First-principles data

When the (110) B1 BaTe surface (terminated by half a layer of BaTe, with BaTe beneath) is calculated with r²SCAN+rVV10, the mean in-plane tensile surface stress is 0.3 N/m.
When the (10-10) surface of Zr3Fe3GaGe2 (space group P-62m) (ending in Zr over Ge) is calculated with r2SCAN meta-GGA, the mean in-plane tensile surface stress is 1.6 N/m.
We ran r2SCAN meta-GGA on the (100) surface of YTa2N4 (space group Cmcm) (ending in YTa2N4 over YTa2N4) and found that its mean in-plane tensile surface stress is 1.2 N/m.
When the (110) surface of Gd2Ti2O7 (space group Cmc21) (ending in O over Ti) is calculated with r2SCAN meta-GGA, the mean in-plane tensile surface stress is 2.1 N/m.